AlTi₄C₃(0001) in P6₃/mmc was studied in PBEsol, where its surface energy σ equals 2.09 J/m^2.
Within r2SCAN+rVV10, HoCsTe₂(101̄1) in R3̄m is found to have a surface energy σ of 0.47 J/m^2.
The (001) surface of Co7Zn4Si in Immm was studied in r2SCAN, where its surface energy σ equals 1.61 J/m^2.
Within r2SCAN, rhombohedral sodium niobate(011̄2) in R3c is found to have a surface energy σ of 0.88 J/m^2.
The (10-11) surface of YFe6Si6 in P6/mmm (3.7 Å film) was studied in r2SCAN, where its surface energy σ equals 1.88 J/m^2.
The (40-1) surface of CaFe2Ge2 in C2/m was studied in r2SCAN, where its surface energy σ equals 1.04 J/m^2.
CoLiF₄(1 1 1̄) in P2₁/c (F-terminated, with LiCoF₂ beneath) was studied in r2SCAN+U, where its surface energy σ equals 0.53 J/m^2.
Within r2SCAN, InSc₂S₄(2 0 1) in C2/m is found to have a surface energy σ of 0.46 J/m^2.
Within r2SCAN, In₂Sr₆O(1 0 0) in Fm3̄m is found to have a surface energy σ of 0.51 J/m^2.
NiCo₄Zr₅(0 0 1) in P4/mmm was studied in r2SCAN, where its surface energy σ equals 2.10 J/m^2.
The (114) surface of AgCdAuGeTe4 in I-4 was studied in r2SCAN, where its surface energy σ equals 0.32 J/m^2.
In₃AsS₃(2 0 1) in Cm was studied in r2SCAN+rVV10, where its surface energy σ equals 0.55 J/m^2.
anti-rutile dititanium nitride(0 0 1) (terminated by a half layer of Ti₂N, with Ti₂N beneath) was studied in r2SCAN, where its surface energy σ equals 3.02 J/m^2.
Within HSE12, the (100) surface of LaPdAuGe2 in P4/nmm (8.8 Å film) (remark: doubtful: it includes the strain energy of another functional's geometry) is found to have a surface energy σ of 1.18 J/m^2.
Ni₄MgAs₂(1 0 1) in P4₂/mnm (NM calculation) was studied in r2SCAN, where its surface energy σ equals 1.27 J/m^2.
InAuMgCa(1 1 0) in C2/m (12.4 Å thick) was studied in HSE06 (remark: doubtful: it includes the strain energy of another functional's geometry), where its surface energy σ equals 0.95 J/m^2.
ordered In₀.₇₅Al₀.₂₅P(3 3 1) in P4̄3m was studied in r2SCAN (remark: may be polar), where its surface energy σ equals 0.99 J/m^2.
Au₂PdHf(0 0 1) in Pmmn (20.0 Å thick) was studied in r2SCAN, where its surface energy σ equals 1.44 J/m^2.
Bi₂SnCuCo₃Zr₃(1 1 4) in Imm2 (NM calculation) was studied in r2SCAN+rVV10 (remark: may be polar), where its surface energy σ equals 1.84 J/m^2.
The (010) surface of ZnSnAsSb in Cc (4.3 Å film) was studied in PET-OMAD-S (machine-learned potential), where its surface energy σ equals 0.49 J/m^2.
Within r2SCAN, the (114) surface of ScHf2Ga3 in Imm2 is found to have a surface energy σ of 1.60 J/m^2.
The (110) surface of Ti3ZnO in Pm-3m was studied in r2SCAN, where its surface energy σ equals 1.94 J/m^2.
Within PBEsol, the (10-10) surface of Mg3VRh4 in R-3m (3.7 Å film) is found to have a surface energy σ of 2.02 J/m^2.
Within r2SCAN, CuAl2-type NiTa₂(1 0 0) (NM calculation) is found to have a surface energy σ of 3.03 J/m^2.
Within r2SCAN, TaHfYO₆(101̄2) in P312 is found to have a surface energy σ of 1.20 J/m^2.
AlOs₄Zr₃(123̄8) in R3̄m was studied in r2SCAN, where its surface energy σ equals 2.77 J/m^2.
Sr₂₃SiO₂₄(3 0 1) in Amm2 was studied in r2SCAN (remark: may be polar), where its surface energy σ equals 0.60 J/m^2.
Within PBEsol, Co₂CsS₂(1 0 0) in I4/mmm (3.7 Å thick) is found to have a surface energy σ of 0.68 J/m^2.
Ga₃CuZr₂(2 0 1̄) in Cm was studied in r2SCAN, where its surface energy σ equals 1.64 J/m^2.
Within SCAN+rVV10, CdBeSe₂(0 1 0) in Pmc2₁ (13.9 Å thick) (remark: doubtful: it includes the strain energy of another functional's geometry) is found to have a surface energy σ of 0.54 J/m^2.
4H-silver(101̄1) was studied in r2SCAN, where its surface energy σ equals 0.98 J/m^2. In the lab, Ag (Fm-3m) shows a mean surface energy of 1.14 J/m² (crystal-vapor).
ZnCaGe(112̄0) in P6₃/mmc (6.4 Å thick) was studied in vdW-DF3-opt1 (remark: doubtful: it includes the strain energy of another functional's geometry), where its surface energy σ equals 1.21 J/m^2.